DFT results

crystal; symmetry; system; method; result
W6SeS3; Amm2; -; r²SCAN+rVV10; formation energy -0.01 eV atom⁻¹
Rb₂AgAs₃Se₆; P2₁/c, No. 14; fluorine atom occupying a selenium lattice site (FSe), Wyck. 4e, frac. coords [0.09, 0.24, 0.05]; r²SCAN+rVV10 with HSE06 band edges; "zero-phonon energy for electron capture at a centre of charge 0 1.10 eV; reorganization energy for electron capture by the q = 0 defect 0.57 eV; ⟨ħω⟩ (e⁻ capture, initial q = 0) 20 meV; lower limit of the Huang-Rhys parameter for electron capture at q = 0 27.8; classical NMP barrier (e⁻ capture, initial charge state 0) 0.12 eV; vertical emission energy for radiative electron capture by the 0 state 0.53 eV"